First-principles data

With DD-r2SCANH with spin-orbit coupling, we obtain for Cs2PbI2Cl2 (space group I4/mmm) a calculated energy gap of 3.26 eV. In experiments on Cs2PbI2Cl2 (I4/mmm), the band gap is 3.04 eV (Ruddlesden-Popper, direct).